crystal; symmetry; functional; density [g/cm³]; energy above the lowest-energy combination of other phases [meV per atom]; cohesive energy (E_coh) [eV atom⁻¹]
BiAsS3; P21/m; r2SCAN+rVV10; 5.20; 51; 3.23